Q: What does r2SCAN+rVV10 give for orthorhombic IrTeI [Pnma, no. 62]?
A: The conventional cell volume is 346.2 Å³ and the number of atoms in the cell is 12.

Q: What does hybrid DFT (HSE06) give for Sc2Rh6B [Fm-3m]?
A: The conventional cell volume (36 atoms) is 499.8 Å³.

Q: What does r2SCAN+U give for BaFe2F8 [C2]?
A: The conventional cell volume (22 atoms) is 305.8 Å³.

Q: What does PET-OMat-S+D3(BJ) (machine-learned potential) give for rhombohedral Bi2Te3 [R-3m, no. 166]?
A: The conventional cell volume (hexagonal axes, Z = 3) is 507.6 Å³.

Q: What does DFT (r2SCAN) give for monoclinic ordered In0.625Al0.125Ga0.25P0.375Sb0.625 [Pm, no. 6]?
A: The conventional cell volume (16 atoms) is 466.4 Å³ and the volume per atom is 29.15 Å³.

Q: What does DFT-PBEsol give for trigonal Al2GaSc3N6 [P3m1, no. 156]?
A: The conventional cell volume (Z = 1) is 149.0 Å³ and the volume per atom is 12.42 Å³.

Task: estimate the TM result for TiVInC [P63mc].
Answer: conventional cell volume 111.0 Å³ and number of formula units Z 2

Task: estimate the r2SCAN+rVV10 result for orthorhombic MgBaGeS4 [Fdd2, no. 43].
Answer: conventional cell volume (Z = 32) 5802 Å³ and volume per atom 25.90 Å³

Q: What does DFT-PBE give for tetragonal ZnGeAs2 [P-4m2, no. 115]?
A: The conventional cell volume is 95.22 Å³ and the number of atoms in the cell is 4.

Task: estimate the MACE-MPA-0 (machine-learned potential) result for monoclinic AlLaSe2 [Cm, no. 8].
Answer: conventional cell volume 407.6 Å³ and number of atoms in the cell 16

Q: What does MS-B86bl give for orthorhombic Ga5As4Bi [Imm2, no. 44]?
A: The conventional cell volume is 498.1 Å³ and the number of atoms in the cell is 20.

Q: What does EAM (force field) give for PtCu6Al [R-3m]?
A: The conventional cell volume (hexagonal axes) is 303.4 Å³ and the number of atoms in the cell is 24.

Task: estimate the DFT (r2SCAN) result for orthorhombic TaZrN3 [Pnma, no. 62].
Answer: conventional cell volume (20 atoms) 212.4 Å³

Task: estimate the DFT (r2SCAN) result for tetragonal GaFeGe [P4/nmm, no. 129].
Answer: conventional cell volume (Z = 2) 84.82 Å³

Task: estimate the PET-OMAD-S (machine-learned potential) result for cubic BaKP [F-43m, no. 216].
Answer: conventional cell volume 431.9 Å³, number of formula units Z 4 and volume per atom 35.99 Å³

Task: estimate the rVV10 result for monoclinic TaB2F8 [C2/m, no. 12].
Answer: conventional cell volume 305.2 Å³ and number of formula units Z 2

Q: What does DFT (LDA) give for Mg3CdS4 [P-43m]?
A: The conventional cell volume is 182.5 Å³ and the number of atoms in the cell is 8.

Q: What does DFT-PBEsol give for tetragonal AlGa2NP2 [I-4m2, no. 119]?
A: The conventional cell volume is 203.4 Å³ and the number of formula units Z is 2.

Q: What does hybrid DFT (HSE06) give for tetragonal ordered Hg0.2Zn0.8Te [I-4m2, no. 119]?
A: The conventional cell volume is 604.5 Å³ and the number of atoms in the cell is 20.

Q: What does r2SCAN+rVV10 give for trigonal TaHfSe4 [P-3m1, no. 164]?
A: The conventional cell volume is 283.5 Å³, the number of formula units Z is 2 and the volume per atom is 23.62 Å³.

Q: What does DFT (r2SCAN) give for tetragonal CdK2GeSe4 [I-4, no. 82]?
A: The conventional cell volume is 492.5 Å³ and the number of atoms in the cell is 16.

Q: What does DFT (r2SCAN) give for NaCrS2 [P-3m1]?
A: The conventional cell volume (Z = 1) is 71.94 Å³.

Q: What does SevenNet-l3i5 (machine-learned potential) give for rhombohedral Ba4OSe3 [R-3m, no. 166]?
A: The conventional cell volume (hexagonal axes) is 790.4 Å³ and the number of formula units Z is 3.

Task: estimate the r2SCAN+rVV10+SOC result for rhombohedral Sc2S2Se [R-3m, no. 166].
Answer: conventional cell volume (hexagonal axes) 336.2 Å³, number of formula units Z 3 and volume per atom 22.41 Å³